Q: What does PET-OMat-S (machine-learned potential) give for Ga2Al3AsSb4 [Cm, #8]?
A: The unit cell volume is 576.1 Å³, the number of formula units Z is 2 and the volume per atom is 28.80 Å³.

Task: estimate the r2SCAN result for Hf2AgCd [P4mm, #99].
Answer: unit cell volume 81.72 Å³ and number of atoms in the cell 4

Q: What does r2SCAN give for MgZrAu2 [Fm-3m, #225]?
A: The unit cell volume is 299.5 Å³, the number of atoms in the cell is 16 and the volume per atom is 18.72 Å³.

Q: What does HSEsol+SOC give for Zr3W [Immm, #71]?
A: The unit cell volume (8 atoms) is 165.1 Å³ and the volume per atom is 20.64 Å³.